AlBi3O (Pm-3m) | r2SCAN meta-GGA | unit-cell volume: 120.4 Å³ | number of atoms in the cell: 5 | volume per atom: 24.08 Å³
Pb2Mg2Se3Te (P3m1) | r2SCAN meta-GGA | conventional cell volume: 273.2 Å³ | number of formula units Z: 1
Zn5Hf (Cmmm) | MACE-MPA-0 (machine-learned potential) | unit cell volume: 190.4 Å³ | number of atoms in the cell: 12
GaTlSeTe (P4mm) | DFT (PBEsol) | unit cell volume (Z = 1): 100.6 Å³ | volume per atom: 25.15 Å³
Zr2Ac2O7 (Fd-3m) | HSE06 hybrid DFT | cell volume V: 1323 Å³ | number of atoms in the cell: 88
Al4Hg2GeSiAs8 (C2) | r2SCAN+rVV10 | unit cell volume: 749.4 Å³ | number of formula units Z: 2
Cs2CrO4 (cesium chromate) (Pnma) | DFT-LDA | unit cell volume (28 atoms): 538.4 Å³ | volume per atom: 19.23 Å³
Ag2TlCsBr4 (I222) | r2SCAN meta-GGA | cell volume: 571.3 Å³ | number of atoms in the cell: 16